Calculated properties

r²SCAN+rVV10 run on Sr4BiPO (I4mm) finished: Cv (T = 50 K) = 73.5 J/(mol K), Cv (T = 100 K) = 122.5 J/(mol K), Cv (T = 200 K) = 155.4 J/(mol K), Cv (T = 298 K) = 165.2 J/(mol K), Cv (T = 600 K) = 172.2 J/(mol K), Cv (T = 1000 K) = 173.6 J/(mol K)
r2SCAN run on Au10ZnIn6 (C2/m) finished: ΔE_hull = 71 meV/atom, crystal binding energy relative to isolated atoms = 3.11 eV/atom, Fermi-level density of states = 0.29 per eV per atom, γ_band = 11.6 mJ/(mol K²), density = 13.09 g/cc, DFT+SOC formation energy = -0.160 eV/atom
r²SCAN+rVV10 run on amorphous Ge46S49Te5 (remark: a learned potential made the glass) finished: S_vib(300 K) = 4.04 k_B per atom, vibrational zero-point energy = 36.2 meV/atom
r2SCAN run on LaNi4Si (Cmmm) finished: vibrational entropy S_vib at T = 50 K = 15.0 J/(mol K), vibrational entropy S_vib at T = 100 K = 57.6 J/(mol K), vibrational entropy S_vib at T = 200 K = 134.4 J/(mol K), vibrational entropy S_vib at T = 298 K = 187.8 J/(mol K), vibrational entropy S_vib at T = 600 K = 288.0 J/(mol K), vibrational entropy S_vib at T = 1000 K = 363.6 J/(mol K)
PBEsol+DMFT run on Cu2Sn3ZnO6 (P4mm), using the Cd2Sn3ZnO6 cell parameters finished: coefficient of the T-linear term in the electronic heat capacity = 14.27 mJ/(mol K²)
r2SCAN run on Au2Zn2Sn (I4/mmm) finished: ΔE_hull = 59 meV/atom, crystal binding energy relative to isolated atoms = 2.74 eV/atom, Fermi-level density of states = 0.28 per eV per atom, γ_band = 3.30 mJ/(mol K²), density = 11.41 g/cc, DFT+SOC formation energy = -0.137 eV/atom
r²SCAN, harmonic run on HgGa4Sb4Te (R3m) finished: upper edge divided by lower edge of the lowest-frequency gap in the r2SCAN phonon spectrum (set to 1 without a gap) = 1.12, ZPVE (r²SCAN) = 24.6 meV/atom, r2SCAN vibrational entropy at 298 K = 416 J/(mol K)
r²SCAN+rVV10 run on Ba6Pb2NF (Fm-3m) finished: ΔE_hull = 0.0 meV/atom, crystal binding energy relative to isolated atoms = 3.85 eV/atom, Fermi-level density of states = 0.02 per eV per atom, γ_band = 0.5 mJ/(mol K²), density = 6.30 g/cc, DFT+SOC formation energy = -1.333 eV/atom